DFT results

According to DFT-r2SCAN, Hg$_{2}$CrO$_{5}$ (C2/m) has a unit cell volume (32 atoms) of 534.7 Å³. At the DFT-PBEsol level, MoSi (P4/nmm) shows a unit cell volume (4 atoms) of 55.09 Å³. According to rVV10, titanium tetrabromide (Pa$\bar{3}$) has a unit cell volume (40 atoms) of 1350 Å³. At the optB86b-vdW level, Ca$_{3}$Sb$_{2}$I$_{6}$ (R$\bar{3}$m) shows a unit cell volume (hexagonal axes) of 1272 Å³ and a number of formula units Z of 3. According to r²SCAN+rVV10, BaCeCuS$_{3}$ (Cmcm) has a unit cell volume of 583.9 Å³ and a number of formula units Z of 4. At the MACE-MPA-0 (machine-learned potential) level, CrFeIr$_{2}$ (Pmm2) shows a unit cell volume of 52.35 Å³ and a number of formula units Z of 1. At the DFT-PBE level, Li$_{2}$ScGe (Fm$\bar{3}$m) shows a unit cell volume (Z = 4) of 245.9 Å³. According to DFT-r2SCAN, WAlP (I4mm) has a unit cell volume of 83.46 Å³, a number of formula units Z of 2 and a volume per atom of 13.91 Å³. According to r²SCAN+rVV10, Cd$_{2}$As$_{3}$Cl (C2/c) has a unit cell volume (Z = 4) of 601.7 Å³. At the PET-OMat-S (machine-learned potential) level, InGa$_{2}$BAs$_{4}$ (P3m1) shows a unit cell volume (8 atoms) of 181.1 Å³. At the DFT-r2SCAN level, Ca3Mg4Ag4 (Immm) shows a unit cell volume (22 atoms) of 531.7 Å³. At the DFT-PBEsol level, Au$_{2}$CuSn$_{4}$ (C2/m) shows a unit cell volume (Z = 2) of 308.7 Å³ and a volume per atom of 22.05 Å³. According to DFT (LDA), scheelite-type SrMoO4 (I41/a) has a unit cell volume of 332.9 Å³, a number of atoms in the cell of 24 and a volume per atom of 13.87 Å³. At the DFT-r2SCAN level, Ca$_{2}$La$_{2}$O$_{5}$ (C2/m) shows a unit cell volume (108 atoms) of 1710 Å³ and a volume per atom of 15.83 Å³. According to PBE+D3(BJ), Al$_{4}$TeSe$_{2}$S (P3m1) has a unit cell volume of 201.0 Å³, a number of formula units Z of 1 and a volume per atom of 25.13 Å³. At the DFT-PBEsol level, Nb$_{5}$MoCo$_{4}$ (P4/mmm) shows a unit cell volume (10 atoms) of 142.5 Å³.